First-principles data

Q: What does r2SCAN give for TiMo₃N₄ (P6̄m2, #187) (biaxial ε_∥ = +2%, (112̄0) plane)?
A: The strain along the (112̄0) plane normal is -1.134 %.

Q: What does PBEsol give for hcp Y (P63/mmc) (-1.5% biaxial strain in the (11-20) plane)?
A: The strain along the (112̄0) plane normal is 1.010 %.

Task: estimate the PBEsol result for wurtzite SiC (biaxial ε_∥ = +1.6%, (112̄0) plane).
Answer: strain along the (112̄0) plane normal -0.476 %

Task: estimate the PBEsol result for AlB2-type TaB2 (P6/mmm) (-3% biaxial strain in the (11-20) plane).
Answer: strain along the (112̄0) plane normal 1.876 %

Task: estimate the PBEsol result for CdSnO₃ (R32, #155) (biaxial ε_∥ = -0.8%, (112̄0) plane).
Answer: strain along the (112̄0) plane normal 0.836 %

Task: estimate the PBEsol result for Ta₂Nb₃MoC₆ (P3m1, #156) (biaxial ε_∥ = -1%, (112̄0) plane).
Answer: strain along the (112̄0) plane normal 0.605 %